Calculated properties

r²SCAN+rVV10 gives C$_{28}$H$_{22}$CuF$_{12}$N$_{8}$OP$_{2}$ (No. 5) a theoretical least direct gap of 2.08 eV.
HSE06 gives Ag2SiO3 (Cmc21) a theoretical least direct gap of 2.01 eV.
HSE06 gives CaEuI4 (P2/m) a theoretical least direct gap of 3.07 eV and a theoretical band gap with spin-orbit coupling of 2.79 eV.
HSE06+D3 gives SnGeO$_{3}$ (No. 148) a theoretical least direct gap of 3.86 eV, a density of 5.60 g/cm³ and an energy above competing phases of 20 meV/atom.
HSE06 gives AgGaTe2 (I-42d) a theoretical least direct gap of 1.18 eV. In the lab, it shows a band gap of 1.35 eV (chalcopyrite).
HSE06 gives BiScNpO$_{6}$ (No. 163) a theoretical least direct gap of 2.86 eV.
GW (G0W0 from r²SCAN) predicts that Al$_{2}$SbAs (No. 122) has a theoretical least direct gap of 2.12 eV, a quasiparticle weight at valence top of 0.78, a quasiparticle weight at conduction bottom of 0.80, a theoretical band gap with spin-orbit coupling of 1.99 eV and a theoretical least direct gap with spin-orbit coupling of 1.99 eV.
HSE06 gives AgI (No. 186) a theoretical least direct gap of 2.50 eV. In experiments on AgI (wurtzite, P63mc), the band gap is 2.8 eV (300 K).
CAM-B3LYP predicts that zincblende MgS (at the r2SCAN geometry) has a theoretical least direct gap of 7.42 eV.
HSE06 gives HfW$_{2}$O$_{8}$ (No. 163) a theoretical least direct gap of 5.14 eV.
HSE06 gives W$_{3}$Se$_{2}$S$_{4}$ (No. 187) a theoretical least direct gap of 1.39 eV, a theoretical band gap with spin-orbit coupling of 1.09 eV and a theoretical least direct gap with spin-orbit coupling of 1.09 eV.
r²SCAN+rVV10 predicts that C$_{8}$H$_{15}$B$_{9}$O$_{2}$Ru (No. 4) has a theoretical least direct gap of 3.29 eV.
r²SCAN0 gives ScMoO$_{4}$ (No. 13) a theoretical least direct gap of 2.91 eV, a density of 5.14 g/cm³ and an energy above competing phases of 18 meV/atom.
HSE06 predicts that RaMgF$_{4}$ (No. 63) has a theoretical least direct gap of 8.96 eV.
HSE06 gives MnCr$_{3}$P$_{6}$Te$_{2}$O$_{24}$ (No. 1) a theoretical least direct gap of 1.70 eV and a theoretical band gap with spin-orbit coupling of 1.57 eV.
HSE06 gives ScPSe (No. 62) a theoretical least direct gap of 0.63 eV, a theoretical band gap with spin-orbit coupling of 0.15 eV and a theoretical least direct gap with spin-orbit coupling of 0.62 eV.